DFT results

Task: estimate the HSE06 hybrid DFT result for Zn2Sn2SbP3(100) surface [No. 5] (half a layer of SbP termination above Sn, from the bulk band edges).
Answer: VBM depth below vacuum 5.21 eV

Q: What does r2SCAN meta-GGA give for strontium magnesium molybdate [No. 12] (remark: has imaginary modes; without LO-TO splitting)?
A: The highest-frequency Γ mode without LO–TO splitting is 823 1/cm.

Q: What does HSE06 hybrid DFT give for calcite-type scandium borate?
A: The theoretical Eg is 6.29 eV.

Task: estimate the HSE06 hybrid DFT result for Mg_Al-N_O in θ-aluminum oxide [No. 12].
Answer: complex binding energy (Fermi energy at mid-gap, positive if bound) -0.92 eV, complex binding energy (Fermi energy at the conduction band edge, positive if bound) -1.04 eV and complex binding energy (neutral pair from neutral constituents, positive if bound) 1.06 eV

Q: What does r2SCAN meta-GGA give for NdNiGa [No. 62]?
A: The 400–700 nm absorption cross section per volume of a sphere in water in the small-particle limit is 15 μm²/μm³ and the 700–1350 nm absorption cross section per volume of a sphere in water in the small-particle limit is 5.8 μm²/μm³.

Q: What does r2SCAN+rVV10 give for ScGaSb2 [No. 187]?
A: The magnetic moment per atom is 0.00 μB per atom.

Q: What does HSE06 hybrid DFT give for C_O-Cl_O in baddeleyite (zirconium dioxide) (remark: the host may rearrange around C_O–Cl_O(+7); C_O–Cl_O(+7) may not be converged; C_O(+6) may not be converged; a level of C_O–Cl_O may be missing)?
A: The complex binding energy (C_O^{6+} + Cl_O^{+} -> (C_O–Cl_O)^{7+}, positive if bound) is -0.22 eV.

Task: estimate the HSE06 hybrid DFT result for Li_Zn in stannite CZGS [No. 121].
Answer: (0/−) defect level above the top of the valence band 0.09 eV and (0/−) defect level below the bottom of the conduction band 1.55 eV

Task: estimate the r2SCAN+U result for FeScF5 [No. 14].
Answer: convex hull distance ΔE_hull 54 meV atom⁻¹ and mass density 3.23 g/cm^3

Task: estimate the r2SCAN+U result for KSrMnO4 [P212121].
Answer: shortest Mn–O bond length 1.68 Å, shortest Sr–O bond length 2.52 Å and shortest K–O bond length 2.61 Å

Q: What does r2SCAN meta-GGA give for PbAl2SiO6 [No. 15]?
A: The mean Bader effective charge QB of Pb is 1.47 e, the mean Bader effective charge QB of Al is 2.57 e, the mean Bader effective charge QB of Si is 3.33 e and the mean Bader effective charge QB of O is -1.66 e.

Task: estimate the r2SCAN+rVV10 result for C2O2Cl4 [No. 14].
Answer: average volume of carbon atoms by Bader partitioning 5.0 Å3, average volume of oxygen atoms by Bader partitioning 15.0 Å3 and average volume of chlorine atoms by Bader partitioning 29.2 Å3

Task: estimate the r2SCAN meta-GGA result for Au5Bi4 [No. 139].
Answer: Au 5d PDOS at EF (states/eV/Au atom) 0.070, Bi 6s PDOS at EF (states/eV/Bi atom) 0.018 and Bi 6p PDOS at EF (states/eV/Bi atom) 0.46

Task: estimate the r2SCAN meta-GGA result for La2Pt6AlGe [No. 12].
Answer: reflectance at a wavelength of 450 nm 54 %, reflectance at a wavelength of 550 nm 56 %, reflectance at a wavelength of 633 nm 57 % and reflectance at a wavelength of 650 nm 57 %

Task: estimate the r2SCAN meta-GGA result for Li2Sr2Nb4O13 [No. 139].
Answer: convex hull distance ΔE_hull 24 meV atom⁻¹, crystal binding energy relative to isolated atoms 6.30 eV/atom and mass density 4.82 g/cm^3

Task: estimate the r2SCAN+SOC result for valence-band holes in SrAu2P4 [No. 70] (remark: The undoped crystal's own electrons and holes change the coefficient by 10 μV/K or more up to 10¹⁸ per cm³ at 300 K, up to 10¹⁹ at 600 K and up to 10²⁰ at 900 K, and the second set's often at heavier doping and lower temperature too. Those values hang on the gap, and on giving electrons and holes the same relaxation time. r2SCAN usually makes a gap too narrow. HSE06 gives these bands a gap of 0.45 eV).
Answer: max. power factor/τ (T = 300 K) 15 ×10¹⁰ W/(m K² s), max. power factor/τ (T = 600 K) 29 ×10¹⁰ W/(m K² s) and max. power factor/τ (T = 900 K) 38 ×10¹⁰ W/(m K² s)